Calculated properties

[r2SCAN] CaSe2 (I4/mcm), at 600 kelvin: lattice thermal conductivity along the a axis = 1.8 W/(m K), b-axis lattice thermal conductivity = 1.8 W/(m K), lattice thermal conductivity along [001] = 1.4 W/(m K)
[r²SCAN+rVV10] BeTe2Zn (Cm): elastic stiffness C46 = -2.6 GPa
[r²SCAN+rVV10] ClGdH2 (R-3m): exfoliation energy per unit area = 14.2 meV Å⁻²
[r²SCAN+rVV10] CaF2 (110) [Fm-3m] on top of CaTiO3 (001) [Pnma]: interface separation energy = 1.02 J/m^2, closest atomic contact across the interface = 2.26 angstrom, interfacial dipole = -0.661 eV
[r²SCAN+rVV10] As2Ba2Pd (C2/m): volume-normalized absorption cross section of a small nanosphere in water (400–700 nm) = 15 μm²/μm³, volume-normalized absorption cross section of a small nanosphere in water (700–1350 nm) = 7.3 μm²/μm³
[r2SCAN] chalcopyrite As2SiZn, neutral V(Si) defect, Si-rich conditions: formation energy before relaxation = 3.90 eV
[r²SCAN+U] Mn2O(PO4) (P-1): E_above_hull = 0.0 meV atom⁻¹, D_calc = 4.09 g cm⁻³
[r²SCAN+rVV10] La4SiTe3 (P2/c): D(EF) = 0.43 per eV per atom
[r²SCAN+rVV10] Na4OI2 (001) [I4/mmm] on top of Ba2ZrO4 (001) [I4/mmm]: interface separation energy = 0.24 J/m^2, closest atomic contact across the interface = 3.27 angstrom, interfacial dipole = 0.21 eV
[r2SCAN] AgRhS2 (P3m1): enthalpy of formation = -0.4 eV/atom
[r2SCAN] In2NSc2 (R-3m): EPC constant λ = 0.47, Σλ_ν/λ for the three lowest phonon branches (ν = 1–3) = 33 %, superconducting transition temperature = 0.80 K, Tc^aniso = 1.2 K, McMillan Tc = 1.0 K, superconducting transition temperature from the Allen–Dynes formula = 1.1 K
[HSE06] Sr3ZnGa3Si2 (P-62m): calculated E_gap = 0.0 eV
[r2SCAN] AlLaSi2 (P-3m1): centroid of the La-projected phonon DOS = 109 1/cm, centroid of the Al-projected phonon DOS = 253 1/cm, centroid of the Si-projected phonon DOS = 264 1/cm
[r²SCAN+rVV10] CuNpCl6 (C2/m): in-plane electron mass = 17 m0, me* (DOS) = 12 m0, conduction band effective density of states Nc at 300 K = 1.1e+21 cm^-3, energy separation to the next conduction band of the same spin = 0.76 eV, energy of the opposite-spin conduction band minimum above the CBM = 1.46 eV, hole effective mass = 9.7 m0
[r²SCAN shifted to the HSE06 gap] F6MgSn (P312): real part of the refractive index at 589 nm with the electric field perpendicular to c = 1.44, refractive index nc at 589 nm = 1.45
[r²SCAN+rVV10] In2Ge2Te5 (Imm2): magnetic moment = 0.0 Bohr magnetons per atom
[r²SCAN+rVV10] PbSe4Tl2U (P2/m): E_above_hull = 0.0 meV atom⁻¹, cohesion energy = 4.02 eV/atom, D_calc = 8.06 g cm⁻³
[HSE06] a-HfSiO4, Ge(Hf) defect, avg. over sites (remark: this method missed its lab check; a learned potential made the glass): ε_vert(-1→0) − E_VBM = 1.75 eV, vertical (Franck–Condon) -1 → 0 transition level below the CBM = 4.19 eV, ε_vert(-1→-2) − E_VBM = 5.21 eV, vertical (Franck–Condon) -1 → -2 transition level below the CBM = 0.73 eV, ε_vert(-2→-1) − E_VBM = 1.51 eV, vertical (Franck–Condon) -2 → -1 transition level below the CBM = 4.42 eV
[r2SCAN] LaMn2NSi (Cmcm), [100] axis strained uniaxially by -0.75%: cell volume per atom = 16 Å3/atom
[r2SCAN] GaInO6Zn3 (11-20) surface (R3m), outermost layer GaInO6Zn3, subsurface GaInO6Zn3: change in distance of the outermost Ga atoms from the slab midplane on relaxation = -0.10 angstrom, change in distance of the outermost In atoms from the slab midplane on relaxation = -0.13 angstrom
[GW (G₀W₀@r²SCAN)] CsF6LiZr (P312), +1.5% biaxial strain parallel to (0001): calculated E_gap = 10.8 eV
[HSE06] K2NiCl6 (Fm-3m): calculated E_gap = 1.5 eV
[r2SCAN] WHfO4 (Imm2), on the lattice of WTiO4: density of electronic states g(E) within roughly 0.2 eV on either side of the Fermi level = 0.247 states/eV per atom
[r²SCAN+rVV10] Re (0001) [P63/mmc] on top of Bi2Se3 (0001) [R-3m] (remark: this method failed a lab check: work of separation): interface separation energy = 1.86 J/m^2